Simulation summary

[r²SCAN] Zn3HgSSe2Te (space group Pmm2): theoretical bandgap energy = 0.86 eV
[HSE] LiCaPdF6 (space group P42nm): theoretical bandgap energy = 2.63 eV
[GW (G₀W₀@r²SCAN)] Mg3Sn(CO3)4 (space group R32): theoretical bandgap energy = 6.60 eV
[r²SCAN] La2In5Sn (space group Pbam): theoretical bandgap energy = 0.00 eV
[HISS] Pb2AlTaO6 (space group Pmm2): theoretical bandgap energy = 3.31 eV
[DD-RSH-CAM with spin-orbit coupling] SbS2 (space group P21): theoretical bandgap energy = 1.66 eV
[r²SCAN] Li2PrDyO2Se2 (space group P4mm) (remark: 4f levels left out): theoretical bandgap energy = 3.13 eV
[HSE] Mg5In4Ga2O8(PO4)4 (space group C2/m): theoretical bandgap energy = 4.73 eV